DFT results

## Be2PI [Pna21]
r2SCAN results
electronic permittivity by r2SCAN: 6.10